{"compound": "MgNbAu2", "space_group": "P4/mmm", "method": "r²SCAN", "average QTAIM atomic volume of Mg [Å3]": 5.7, "average QTAIM atomic volume of Nb [Å3]": 14.7, "average QTAIM atomic volume of Au [Å3]": 24.6}
{"compound": "monoclinic CdGa2Br6", "space_group": "C2/c", "method": "r²SCAN+rVV10", "average QTAIM atomic volume of Cd [Å3]": 17.8, "average QTAIM atomic volume of Ga [Å3]": 16.4, "average QTAIM atomic volume of Br [Å3]": 36.9}
{"compound": "Sr4MgGa3", "space_group": "Pmm2", "method": "r²SCAN", "average QTAIM atomic volume of Sr [Å3]": 24.8, "average QTAIM atomic volume of Mg [Å3]": 35.1, "average QTAIM atomic volume of Ga [Å3]": 44.0}
{"compound": "Ru2ZrSn", "space_group": "P4/mmm", "method": "r²SCAN", "average QTAIM atomic volume of Ru [Å3]": 18.8, "average QTAIM atomic volume of Zr [Å3]": 12.4, "average QTAIM atomic volume of Sn [Å3]": 16.6}
{"compound": "hexagonal Ti10Sn3Bi3", "space_group": "P-62m", "method": "r²SCAN", "average QTAIM atomic volume of Ti [Å3]": 13.9, "average QTAIM atomic volume of Sn [Å3]": 28.9, "average QTAIM atomic volume of Bi [Å3]": 29.8}
{"compound": "Sc3Os2Al", "space_group": "P4/mmm", "method": "r²SCAN", "average QTAIM atomic volume of Sc [Å3]": 10.3, "average QTAIM atomic volume of Os [Å3]": 25.4, "average QTAIM atomic volume of Al [Å3]": 23.2}
{"compound": "orthorhombic In3(BF4)F2", "space_group": "Cmcm", "method": "r²SCAN+rVV10", "average QTAIM atomic volume of In [Å3]": 31.0, "average QTAIM atomic volume of B [Å3]": 1.0, "average QTAIM atomic volume of F [Å3]": 15.4}
{"compound": "tetragonal LaPdAuSi2", "space_group": "I-4m2", "method": "r²SCAN", "average QTAIM atomic volume of La [Å3]": 20.8, "average QTAIM atomic volume of Pd [Å3]": 19.1, "average QTAIM atomic volume of Au [Å3]": 22.0, "average QTAIM atomic volume of Si [Å3]": 16.3}
{"compound": "hexagonal Zr2VMn3", "space_group": "P63/mmc", "method": "r²SCAN", "average QTAIM atomic volume of Zr [Å3]": 16.2, "average QTAIM atomic volume of V [Å3]": 14.9, "average QTAIM atomic volume of Mn [Å3]": 17.3}
{"compound": "hexagonal Nb", "space_group": "P63/mmc", "method": "r²SCAN", "average QTAIM atomic volume of Nb [Å3]": 18.7}
{"compound": "tetragonal Y2IrAl7Ge4", "space_group": "P-421m", "method": "r²SCAN", "average QTAIM atomic volume of Y [Å3]": 16.4, "average QTAIM atomic volume of Ir [Å3]": 40.7, "average QTAIM atomic volume of Al [Å3]": 9.7, "average QTAIM atomic volume of Ge [Å3]": 31.2}
{"compound": "tetragonal MnNi2Al5", "space_group": "I4/mmm", "method": "r²SCAN", "average QTAIM atomic volume of Mn [Å3]": 16.6, "average QTAIM atomic volume of Ni [Å3]": 18.7, "average QTAIM atomic volume of Al [Å3]": 10.3}